{"compound": "monoclinic CH3NH3InI3", "space_group": "Pm, No. 6", "method": "r2SCAN+rVV10", "per-atom electron population of the occupied In(5p) states": 1.1, "indium 5p band centre (filled states only, Fermi level at zero) [eV]": -3.66, "per-atom electron population of the occupied C(2p) states": 3.1, "carbon 2p band centre (filled states only, Fermi level at zero) [eV]": -6.93, "per-atom electron population of the occupied I(5p) states": 5.3, "iodine 5p band centre (filled states only, Fermi level at zero) [eV]": -2.67}
{"compound": "FePt4Au", "space_group": "P4/mmm", "method": "r²SCAN", "per-atom electron population of the occupied Fe(3d) states": 6.5, "iron 3d band centre (filled states only, Fermi level at zero) [eV]": -3.58, "per-atom electron population of the occupied Pt(5d) states": 9.0, "platinum 5d band centre (filled states only, Fermi level at zero) [eV]": -3.18, "per-atom electron population of the occupied Au(5d) states": 9.7, "gold 5d band centre (filled states only, Fermi level at zero) [eV]": -4.32}
{"compound": "CsMgVCl6", "space_group": "C2", "method": "r2SCAN+U+rVV10", "per-atom electron population of the occupied Cs(5p) states": 6.0, "cesium 5p band centre (filled states only, valence band top at zero) [eV]": -6.81, "per-atom electron population of the occupied V(3d) states": 3.4, "vanadium 3d band centre (filled states only, valence band top at zero) [eV]": -1.78, "per-atom electron population of the occupied Cl(3p) states": 5.6, "chlorine 3p band centre (filled states only, valence band top at zero) [eV]": -2.29}
{"compound": "NiMnSe4", "space_group": "P2/m", "method": "r2SCAN+rVV10", "per-atom electron population of the occupied Ni(3d) states": 8.6, "nickel 3d band centre (filled states only, Fermi level at zero) [eV]": -2.90, "per-atom electron population of the occupied Mn(3d) states": 5.3, "manganese 3d band centre (filled states only, Fermi level at zero) [eV]": -3.57, "per-atom electron population of the occupied Se(4p) states": 4.4, "selenium 4p band centre (filled states only, Fermi level at zero) [eV]": -3.37}
{"compound": "monoclinic Li4GaRhO6", "space_group": "C2, No. 5", "method": "r²SCAN", "per-atom electron population of the occupied O(2p) states": 5.0, "oxygen 2p band centre (filled states only, Fermi level at zero) [eV]": -3.10}
{"compound": "rhombohedral Ti8Nb6Al", "space_group": "R-3, No. 148", "method": "r²SCAN", "per-atom electron population of the occupied Ti(3d) states": 2.9, "titanium 3d band centre (filled states only, Fermi level at zero) [eV]": -1.23, "per-atom electron population of the occupied Nb(4d) states": 4.4, "niobium 4d band centre (filled states only, Fermi level at zero) [eV]": -1.71, "per-atom electron population of the occupied Al(3p) states": 2.5, "aluminum 3p band centre (filled states only, Fermi level at zero) [eV]": -2.42}
{"compound": "orthorhombic NiIrGe2", "space_group": "Pmn21, No. 31", "method": "r²SCAN", "per-atom electron population of the occupied Ge(4p) states": 2.8, "germanium 4p band centre (filled states only, Fermi level at zero) [eV]": -4.17}
{"compound": "monoclinic Tl3Pu2HfSe6", "space_group": "C2/m, No. 12", "method": "r2SCAN+rVV10", "per-atom electron population of the occupied Tl(6s) states": 1.9, "thallium 6s band centre (filled states only, Fermi level at zero) [eV]": -5.99, "per-atom electron population of the occupied Tl(6p) states": 0.9, "per-atom electron population of the occupied Pu(6d) states": 1.9, "per-atom electron population of the occupied Pu(5f) states": 5.5, "plutonium 5f band centre (filled states only, Fermi level at zero) [eV]": -0.91}
{"compound": "Ac2FeCrO6", "space_group": "P4/mmm", "method": "r2SCAN+U", "per-atom electron population of the occupied Ac(5f) states": 0.4, "actinium 5f band centre (filled states only, valence band top at zero) [eV]": -3.17, "per-atom electron population of the occupied O(2p) states": 4.9, "oxygen 2p band centre (filled states only, valence band top at zero) [eV]": -3.11}
{"compound": "tetragonal YbFe4Al8", "space_group": "I4/mmm, No. 139", "method": "r²SCAN", "per-atom electron population of the occupied Al(3p) states": 2.2, "aluminum 3p band centre (filled states only, Fermi level at zero) [eV]": -3.79}
{"compound": "orthorhombic SmCrB4", "space_group": "Pbam, No. 55", "method": "r²SCAN", "per-atom electron population of the occupied Sm(5d) states": 2.1, "samarium 5d band centre (filled states only, Fermi level at zero) [eV]": -3.83, "per-atom electron population of the occupied Cr(3d) states": 4.9, "chromium 3d band centre (filled states only, Fermi level at zero) [eV]": -2.52, "per-atom electron population of the occupied B(2p) states": 2.5, "boron 2p band centre (filled states only, Fermi level at zero) [eV]": -4.13}
{"compound": "U2Co2In", "space_group": "P4/mbm", "method": "r²SCAN", "per-atom electron population of the occupied In(5s) states": 1.0, "indium 5s band centre (filled states only, Fermi level at zero) [eV]": -5.97, "per-atom electron population of the occupied In(5p) states": 1.9, "indium 5p band centre (filled states only, Fermi level at zero) [eV]": -2.50}
{"compound": "cubic TiFe4Pt", "space_group": "F-43m, No. 216", "method": "r²SCAN", "per-atom electron population of the occupied Ti(3d) states": 2.9, "titanium 3d band centre (filled states only, Fermi level at zero) [eV]": -1.99, "per-atom electron population of the occupied Fe(3d) states": 6.8, "iron 3d band centre (filled states only, Fermi level at zero) [eV]": -2.58, "per-atom electron population of the occupied Pt(5d) states": 9.0, "platinum 5d band centre (filled states only, Fermi level at zero) [eV]": -3.72}
{"compound": "monoclinic KAs2F7", "space_group": "P21/c, No. 14", "method": "r2SCAN+rVV10", "per-atom electron population of the occupied F(2p) states": 5.6, "fluorine 2p band centre (filled states only, valence band top at zero) [eV]": -3.47}
{"compound": "trigonal KNaAg2Se2", "space_group": "P-3m1, No. 164", "method": "r2SCAN+rVV10", "per-atom electron population of the occupied K(3p) states": 6.0, "potassium 3p band centre (filled states only, valence band top at zero) [eV]": -14.11, "per-atom electron population of the occupied Ag(4d) states": 9.8, "silver 4d band centre (filled states only, valence band top at zero) [eV]": -4.09, "per-atom electron population of the occupied Se(4p) states": 5.1, "selenium 4p band centre (filled states only, valence band top at zero) [eV]": -2.60}
{"compound": "monoclinic Li4PbMnO6", "space_group": "C2, No. 5", "method": "r2SCAN+U", "per-atom electron population of the occupied O(2p) states": 5.1, "oxygen 2p band centre (filled states only, valence band top at zero) [eV]": -1.90}
{"compound": "tetragonal Am2ZrTiO6", "space_group": "I4/m, No. 87", "method": "r2SCAN+U", "per-atom electron population of the occupied Ti(3d) states": 2.0, "titanium 3d band centre (filled states only, Fermi level at zero) [eV]": -5.68, "per-atom electron population of the occupied O(2p) states": 4.9, "oxygen 2p band centre (filled states only, Fermi level at zero) [eV]": -5.48}
{"compound": "monoclinic Lu2Mo2C3", "space_group": "C2/m, No. 12", "method": "r²SCAN", "per-atom electron population of the occupied Lu(5d) states": 2.1, "per-atom electron population of the occupied Lu(4f) states": 14, "lutetium 4f band centre (filled states only, Fermi level at zero) [eV]": -4.28, "per-atom electron population of the occupied Mo(4d) states": 5.0, "molybdenum 4d band centre (filled states only, Fermi level at zero) [eV]": -3.43, "per-atom electron population of the occupied C(2p) states": 3.2}
{"compound": "monoclinic calcium thiosilicate", "space_group": "P21/m, No. 11", "method": "r²SCAN", "per-atom electron population of the occupied Si(3p) states": 2.3, "per-atom electron population of the occupied S(3p) states": 5.0, "sulfur 3p band centre (filled states only, valence band top at zero) [eV]": -2.16}
{"compound": "monoclinic MnGa2AlS6", "space_group": "C2/c, No. 15", "method": "r²SCAN", "per-atom electron population of the occupied S(3p) states": 4.7, "sulfur 3p band centre (filled states only, valence band top at zero) [eV]": -3.05}
{"compound": "rhombohedral Sc3Ag2Al7", "space_group": "R-3m, No. 166", "method": "r²SCAN", "per-atom electron population of the occupied Sc(3d) states": 1.9, "scandium 3d band centre (filled states only, Fermi level at zero) [eV]": -1.50, "per-atom electron population of the occupied Ag(4d) states": 9.7, "silver 4d band centre (filled states only, Fermi level at zero) [eV]": -6.11, "per-atom electron population of the occupied Al(3p) states": 2.5, "aluminum 3p band centre (filled states only, Fermi level at zero) [eV]": -3.58}
{"compound": "hexagonal Ni5CuGa3", "space_group": "P63/mcm, No. 193", "method": "r²SCAN", "per-atom electron population of the occupied Ga(4p) states": 2.6, "gallium 4p band centre (filled states only, Fermi level at zero) [eV]": -4.12}
{"compound": "tetragonal Mg5PdAu2Sn2", "space_group": "P4/mbm, No. 127", "method": "r²SCAN", "per-atom electron population of the occupied Pd(4d) states": 9.7, "palladium 4d band centre (filled states only, Fermi level at zero) [eV]": -3.29, "per-atom electron population of the occupied Au(5d) states": 9.8, "gold 5d band centre (filled states only, Fermi level at zero) [eV]": -5.23, "per-atom electron population of the occupied Sn(5s) states": 1.8, "tin 5s band centre (filled states only, Fermi level at zero) [eV]": -7.12}
{"compound": "orthorhombic MoFe14Ga", "space_group": "Cmmm, No. 65", "method": "r²SCAN", "per-atom electron population of the occupied Ga(4p) states": 2.9, "gallium 4p band centre (filled states only, Fermi level at zero) [eV]": -3.86}